1. Co₂Pd₁₄S₇ in Fmm2, no. 42: r²SCAN shear modulus 38 GPa, elastic modulus 105 GPa
2. MgIrO₄ in Pnc2, no. 30: r²SCAN shear modulus 88.9 GPa, elastic modulus 226 GPa, Poisson coefficient 0.27, density 7.28 g/cc, bulk modulus 160 GPa, universal anisotropy index (5G_V/GR + KV/KR − 6) 0.85
3. BiCO₃ in R3̄m, no. 166: r2SCAN+rVV10 shear modulus 25.8 GPa, elastic modulus 67.9 GPa, Poisson coefficient 0.32, density 6.72 g/cc, bulk modulus 44.5 GPa, universal anisotropy index (5G_V/GR + KV/KR − 6) 6.9
4. Tb₃Zn₁₁ in Immm, no. 71: r²SCAN shear modulus 44.3 GPa, elastic modulus 113 GPa, Poisson coefficient 0.28, density 8.14 g/cc, bulk modulus 85.3 GPa, universal anisotropy index (5G_V/GR + KV/KR − 6) 0.96
5. IrPd₂ in Cmcm, no. 63: r²SCAN shear modulus 90 GPa, elastic modulus 240 GPa
6. Ni₅AlP₂ in Immm, no. 71: r²SCAN shear modulus 63.0 GPa, elastic modulus 169 GPa, Poisson coefficient 0.34, density 6.77 g/cc, bulk modulus 181 GPa, universal anisotropy index (5G_V/GR + KV/KR − 6) 0.82
7. BaCoZn₃ in Pm3̄m, no. 221: r²SCAN shear modulus 28.3 GPa, elastic modulus 73.3 GPa, Poisson coefficient 0.30, density 6.18 g/cc, bulk modulus 60.3 GPa, universal anisotropy index (5G_V/GR + KV/KR − 6) 2.1
8. full-Heusler LiPd₂Si: r²SCAN shear modulus 50 GPa, elastic modulus 134 GPa
9. MgVO₂ in R3̄m, no. 166: r2SCAN+U shear modulus 121 GPa, elastic modulus 295 GPa
10. Cu₄O(PO₄)₂ in P1̄, no. 2: r²SCAN shear modulus 41.9 GPa, elastic modulus 108 GPa, Poisson coefficient 0.29, density 4.51 g/cc, bulk modulus 70.3 GPa, universal anisotropy index (5G_V/GR + KV/KR − 6) 1.9
11. Pt2Bi3Sb in P21: r2SCAN+rVV10 shear modulus 42.3 GPa, elastic modulus 112 GPa, Poisson coefficient 0.32, density 12.7 g/cc, bulk modulus 103 GPa, universal anisotropy index (5G_V/GR + KV/KR − 6) 0.46
12. Ag₃Se₄Cl in R3m, no. 160: r²SCAN shear modulus 6 GPa, elastic modulus 17 GPa
13. WMoNiB₂ in Imm2, no. 44: r²SCAN shear modulus 203 GPa, elastic modulus 506 GPa, Poisson coefficient 0.25, density 11.7 g/cc, bulk modulus 331 GPa, universal anisotropy index (5G_V/GR + KV/KR − 6) 0.17
14. ErZnIn in P6₃/mmc, no. 194: r²SCAN shear modulus 50.0 GPa, elastic modulus 122 GPa, Poisson coefficient 0.22, density 8.79 g/cc, bulk modulus 71.6 GPa, universal anisotropy index (5G_V/GR + KV/KR − 6) 0.40
15. ZrNi₄P₂ in P4₂/mnm, no. 136: r²SCAN shear modulus 90.1 GPa, elastic modulus 237 GPa, Poisson coefficient 0.31, density 7.64 g/cc, bulk modulus 212 GPa, universal anisotropy index (5G_V/GR + KV/KR − 6) 0.12
16. LaRhPF in P4/nmm: r²SCAN shear modulus 72.5 GPa, elastic modulus 184 GPa, Poisson coefficient 0.27, density 7.18 g/cc, bulk modulus 131 GPa, universal anisotropy index (5G_V/GR + KV/KR − 6) 0.26